DFT results

- GaSrK$_3$ (space group P$\bar{3}$m1): r2SCAN magnetic moment 0.00 μB per formula unit